{"compound": "monoclinic Cu₂MgIn₂S₅", "space_group": "Cm", "method": "r2SCAN", "energy above the convex hull [meV per atom]": 23, "E_coh [eV atom⁻¹]": 3.73, "mass density [g/cm^3]": 4.18}
{"compound": "monoclinic ZnGeF₄", "space_group": "P2₁", "method": "r2SCAN", "net spin moment [μB/atom]": 0.00}